YScNi$_{2}$Al$_{4}$ (space group Amm2)
functional: r²SCAN
mean Bader basin volume (Y): 15.3 Å³
mean Bader basin volume (Sc): 12.1 Å³
mean Bader basin volume (Ni): 26.9 Å³
mean Bader basin volume (Al): 13.2 Å³

HfPtAl$_{2}$ (space group Cmcm)
functional: r²SCAN
mean Bader basin volume (Hf): 15.2 Å³
mean Bader basin volume (Pt): 32.2 Å³
mean Bader basin volume (Al): 10.0 Å³

V$_{4}$AlSnC$_{2}$ (space group P$\bar{6}$m2)
functional: r²SCAN
mean Bader basin volume (V): 9.9 Å³
mean Bader basin volume (Al): 17.6 Å³
mean Bader basin volume (Sn): 21.4 Å³
mean Bader basin volume (C): 10.9 Å³

Sc$_{4}$Sb$_{2}$AsS (space group P2/m)
functional: r²SCAN
mean Bader basin volume (Sc): 11.6 Å³
mean Bader basin volume (Sb): 36.0 Å³
mean Bader basin volume (As): 31.1 Å³
mean Bader basin volume (S): 27.7 Å³